First-principles data

According to DFT-PBEsol, CoCu₃Sc₄ (Pmm2, no. 25) has a conventional cell volume (8 atoms) of 133.3 Å³.

At the DFT-HSE06 level, Sc3Ni2Cd (P4/mmm) shows a conventional cell volume of 107.2 Å³ and a number of formula units Z of 1.

According to DFT-HSE06, BCo (P-6m2, no. 187) has a conventional cell volume of 15.91 Å³, a number of formula units Z of 1 and a volume per atom of 7.956 Å³.

According to SevenNet-0 (machine-learned potential), PtSi₂Zn (P-3m1, no. 164) has a conventional cell volume (4 atoms) of 67.97 Å³.

At the DFT-PBEsol level, MoPt₆Ti (P4/mmm, no. 123) shows a conventional cell volume of 119.7 Å³ and a number of atoms in the cell of 8.

According to DFT-PBEsol, Al₃As₂InSb₂ (P3m1, no. 156) has a conventional cell volume (8 atoms) of 217.9 Å³.

According to r2SCAN+rVV10, CuHgI₅K₂ (Cc, no. 9) has a conventional cell volume of 1398 Å³, a number of atoms in the cell of 36 and a volume per atom of 38.83 Å³.

At the r2SCAN+rVV10 level, ClF₆O₂Ru (P2/c, no. 13) shows a conventional cell volume of 272.0 Å³ and a number of atoms in the cell of 20.

At the DFT-r2SCAN level, Ag₂AlGaSSe₃ (P1, no. 1) shows a conventional cell volume of 190.3 Å³, a number of formula units Z of 1 and a volume per atom of 23.78 Å³.

At the DFT-PBE level, M'-O₄TaY (P2/c, no. 13) shows a conventional cell volume (12 atoms) of 150.7 Å³.

According to DFT-r2SCAN, Ba₃La₄O₉ (R3, no. 146) has a conventional cell volume (hexagonal axes) of 949.0 Å³ and a number of formula units Z of 3.

At the DFT-PBEsol level, Mg3SbAs (Cmme) shows a conventional cell volume (Z = 4) of 518.0 Å³.